First-principles data

| compound | symmetry | method | result |
|---|---|---|---|
| TiTa2Rh9 | P4/mmm | DFT (r2SCAN) | bulk resistivity times mean free path along the axis where the product is largest 11.6 ×10⁻¹⁶ Ω m² |
| Ti3NbMn8 | P3m1 | DFT (r2SCAN) | bulk resistivity times mean free path along the axis where the product is largest 59.4 ×10⁻¹⁶ Ω m² |
| Sc3Ni2Zn | P4/mmm | DFT (r2SCAN) | bulk resistivity times mean free path along the axis where the product is largest 20.1 ×10⁻¹⁶ Ω m² |
| rhombohedral Cu12Rh5Sr2 | R-3m | DFT (r2SCAN) | bulk resistivity times mean free path along the axis where the product is largest 31.1 ×10⁻¹⁶ Ω m²; transport spin polarisation 7 % |
| Y3Rh2Ge7 | Cmmm | DFT (r2SCAN) | bulk resistivity times mean free path along the axis where the product is largest 32.8 ×10⁻¹⁶ Ω m² |
| monoclinic Co2La3Ge4 | C2/m | DFT (r2SCAN) | bulk resistivity times mean free path along the axis where the product is largest 45.7 ×10⁻¹⁶ Ω m² |
| tetragonal Mo5TiSi2 | P-4m2 | DFT (r2SCAN) | bulk resistivity times mean free path along the axis where the product is largest 16.0 ×10⁻¹⁶ Ω m² |
| tetragonal CrRh2Ge | I4/mmm | DFT (r2SCAN) | bulk resistivity times mean free path along the axis where the product is largest 32.9 ×10⁻¹⁶ Ω m² |
| trigonal Al2GaY3 | P-3m1 | DFT (r2SCAN) | bulk resistivity times mean free path along the axis where the product is largest 23.8 ×10⁻¹⁶ Ω m² |
| CrCoP | P-62m | DFT (r2SCAN) | bulk resistivity times mean free path along the axis where the product is largest 33.9 ×10⁻¹⁶ Ω m² |
| tetragonal AlY2Ge2 | P4/mbm | DFT (r2SCAN) | bulk resistivity times mean free path along the axis where the product is largest 26.3 ×10⁻¹⁶ Ω m² |
| monoclinic Pd4Ca3Si2 | C2/m | DFT (r2SCAN) | bulk resistivity times mean free path along the axis where the product is largest 80.2 ×10⁻¹⁶ Ω m² |
| SrPt2In2 | I4/mmm | DFT (r2SCAN) | bulk resistivity times mean free path along the axis where the product is largest 15.2 ×10⁻¹⁶ Ω m² |
| rhombohedral ordered W0.25Mo0.75 | R-3m | DFT (r2SCAN) | bulk resistivity times mean free path along the axis where the product is largest 7.15 ×10⁻¹⁶ Ω m² |
| orthorhombic Pd12Ni5Fe | Cmmm | DFT (r2SCAN) | bulk resistivity times mean free path along the axis where the product is largest 11.6 ×10⁻¹⁶ Ω m²; transport spin polarisation 44 % |
| trigonal ordered Ba0.5Sr0.5PdP | P-3m1 | DFT (r2SCAN) | bulk resistivity times mean free path along the axis where the product is largest 218 ×10⁻¹⁶ Ω m² |
| monoclinic Al7Cu4Mg3 | C2/m | DFT (r2SCAN) | bulk resistivity times mean free path along the axis where the product is largest 17.8 ×10⁻¹⁶ Ω m² |
| tetragonal Sn2IrRhSr | P4/nmm | DFT (r2SCAN) | bulk resistivity times mean free path along the axis where the product is largest 59.6 ×10⁻¹⁶ Ω m² |
| hexagonal Zn3NiTa2 | P6_3/mmc | DFT (r2SCAN) | bulk resistivity times mean free path along the axis where the product is largest 17.8 ×10⁻¹⁶ Ω m²; transport spin polarisation 36 % |
| monoclinic FeCuSe4 | P2/m | DFT (r2SCAN) | bulk resistivity times mean free path along the axis where the product is largest 26.3 ×10⁻¹⁶ Ω m²; transport spin polarisation 67 % |
| La3Ru2Zn | P4/mmm | DFT (r2SCAN) | bulk resistivity times mean free path along the axis where the product is largest 24.5 ×10⁻¹⁶ Ω m² |
| orthorhombic Zn9Rh2Sr3 | Immm | DFT (r2SCAN) | bulk resistivity times mean free path along the axis where the product is largest 31.3 ×10⁻¹⁶ Ω m² |
| tetragonal In2Ti4C | I4_1/amd | DFT (r2SCAN) | bulk resistivity times mean free path along the axis where the product is largest 29.4 ×10⁻¹⁶ Ω m²; transport spin polarisation -20 % |
| orthorhombic Ag2CoMg8 | Immm | DFT (r2SCAN) | bulk resistivity times mean free path along the axis where the product is largest 24.7 ×10⁻¹⁶ Ω m² |
| monoclinic Zn4Mg5 | C2/m | DFT (r2SCAN) | bulk resistivity times mean free path along the axis where the product is largest 16.2 ×10⁻¹⁶ Ω m² |
| orthorhombic Ga3Pt2Sr3 | Cmcm | DFT (r2SCAN) | bulk resistivity times mean free path along the axis where the product is largest 65.3 ×10⁻¹⁶ Ω m² |
| Mg2In3Sn2 | P-1 | DFT (r2SCAN) | bulk resistivity times mean free path along the axis where the product is largest 12.1 ×10⁻¹⁶ Ω m² |
| rhombohedral MnBi3Ag3Se8 | R-3m | r2SCAN+rVV10 | bulk resistivity times mean free path along the axis where the product is largest 50.6 ×10⁻¹⁶ Ω m²; transport spin polarisation 49 % |
| LaCoSi2 | R-3m | DFT (r2SCAN) | bulk resistivity times mean free path along the axis where the product is largest 42.5 ×10⁻¹⁶ Ω m² |
| tetragonal Au8Cu4Sr | I4/mmm | DFT (r2SCAN) | bulk resistivity times mean free path along the axis where the product is largest 20.4 ×10⁻¹⁶ Ω m² |
| orthorhombic RuCrV | Amm2 | DFT (r2SCAN) | bulk resistivity times mean free path along the axis where the product is largest 26.8 ×10⁻¹⁶ Ω m²; transport spin polarisation -7 % |
| tetragonal MnCrYSi2 | I-4m2 | DFT (r2SCAN) | bulk resistivity times mean free path along the axis where the product is largest 34.2 ×10⁻¹⁶ Ω m²; transport spin polarisation 30 % |